We ran r2SCAN shifted to the HSE06 gap on monoclinic Y2MnO2Se2 in C2/m and found that its static refractive index n(0) is 2.45, its ε_inf is 6.02, its 589 nm refractive index is 2.58, its birefringence in the long-wavelength limit is 0.195, its optical birefringence at 589 nm is 0.254 and its ν_d is 14. We ran r2SCAN+rVV10 on tetragonal La4CSb2 in I4/mmm and found that its average La Bader charge is 1.41 e, its average C Bader charge is -1.97 e and its average Sb Bader charge is -1.83 e.